DFT results

| compound | space group | functional | result |
|---|---|---|---|
| HfMn3Pd12 | P4/mmm | r²SCAN | unit cell volume (16 atoms) 241.8 Å³ |
| AuBaSn | Pnma | SG4 | unit cell volume 328.0 Å³; number of atoms in the cell 12 |
| AsGaInSb | P3m1 | CHGNet 0.3.0 (machine-learned potential) | unit cell volume (4 atoms) 119.3 Å³ |
| Cd7S6Te | R-3m | PET-MAD-S 1.6 (machine-learned potential) | unit cell volume (hexagonal axes, 42 atoms) 890.4 Å³ |
| BaFe2O4 (barium monoferrite) | C2/c | r²SCAN | unit cell volume (28 atoms) 436.5 Å³ |
| C4MoZr3 | C2/m | r²SCAN | unit cell volume 196.0 Å³; number of atoms in the cell 16; volume per atom 12.25 Å³ |
| RbTlRhF6 | P312 | r²SCAN | unit cell volume 179.9 Å³; number of atoms in the cell 9 |
| Ca2O6ScTa | P2_1/m | r²SCAN | unit cell volume 244.4 Å³; number of formula units Z 2; volume per atom 12.22 Å³ |